Simulation summary

Task: estimate the EAM (force field) result for TiMo8 (space group I4/mmm) (remark: without LO-TO splitting).
Answer: top zone-centre optical mode 280 cm⁻¹

Task: estimate the r2SCAN + spin-orbit coupling result for electrons in AgAsO3 (space group R-3) (remark: The undoped crystal's own electrons and holes change the coefficient by 10 μV/K or more up to 10¹⁸ per cm³ at 900 K, and the second set's often at heavier doping and lower temperature too. Those values hang on the gap, and on giving electrons and holes the same relaxation time. r2SCAN usually makes a gap too narrow. HSE06 gives these bands a gap of 2.17 eV).
Answer: (PF/τ)_max (300 K) 2.2 ×10¹⁰ W/(m K² s), (PF/τ)_max (600 K) 6.0 ×10¹⁰ W/(m K² s) and (PF/τ)_max (900 K) 11 ×10¹⁰ W/(m K² s)

Task: estimate the DFT (r2SCAN) result for Mg4ZnHgAs4 (space group P3m1) ((2,2) superlattice).
Answer: formation energy -0.5 eV per atom

Task: estimate the DFT (r2SCAN) result for Fe2Pb (space group P-3m1).
Answer: N(E) within ~0.2 eV of EF 0.644 states/eV per atom, spin polarization near the Fermi level -53.01 % and maximum spin magnetic moment on a single atom 2.996 μ_B

Task: estimate the DFT (r2SCAN) result for Sr2Cu(OH)6 (space group P21/c).
Answer: ω_max 3703 cm⁻¹, highest longitudinal-optic mode frequency at the Brillouin zone centre 3703 cm⁻¹, ⟨ωph⟩ 850 cm⁻¹, first-moment Debye temperature 1630 K, maximum phonon gap width Δω_max 2245 cm⁻¹ and E_ZPE 158.0 meV atom⁻¹

Q: What does hybrid DFT (HSE06) give for YAgSn (space group P-62m)?
A: The theoretical fundamental gap including spin–orbit effects is 0.00 eV.

Q: What does r2SCAN+rVV10 give for rocksalt LuBi (space group Fm-3m)?
A: The V/N is 29 Å3/atom.

Q: What does DFT (r2SCAN) give for Ba4(CN2)N2 (space group Pnma)?
A: The number of 5p electrons per barium atom in filled states is 5.9, the occupied Ba 5p band center relative to the valence band maximum is -12.69 eV, the number of 2p electrons per carbon atom in filled states is 2.0, the occupied C 2p band center relative to the valence band maximum is -6.45 eV, the number of 2p electrons per nitrogen atom in filled states is 4.4 and the occupied N 2p band center relative to the valence band maximum is -2.18 eV.

Task: estimate the DFT (r2SCAN) result for CaMg2Au4Ga (space group R-3m).
Answer: unscreened Drude plasma energy 5.85 eV, smallest principal Drude plasma energy ħω_p 5.69 eV, −ε1/ε2 at 633 nm 0.51, absorptance averaged over the solar spectrum in the opaque limit 27 % and fraction of daylight transmitted by a 10-nm-thick film 19 %

Q: What does r2SCAN+U give for Ba2InPuO6 (space group I4/m)?
A: The theoretical Eg is 1.9 eV.

Q: What does DFT (r2SCAN) give for Hf3Zr3MnBi2 (space group P-62m)?
A: The avg. Bader vol. (Hf) is 19.1 Å^3, the avg. Bader vol. (Zr) is 18.4 Å^3, the avg. Bader vol. (Mn) is 22.6 Å^3 and the avg. Bader vol. (Bi) is 32.4 Å^3.

Task: estimate the DFT (r2SCAN) result for ScNi2Ga2 (space group I4/mmm).
Answer: principal EFG component Vzz at the Sc site 1.22 ×10²¹ V/m², EFG asymmetry (Sc) 0.00, magnitude of e²qQ/h at the Sc site 6.51 MHz and highest zero-field quadrupole resonance frequency of the Sc nuclei 1.40 MHz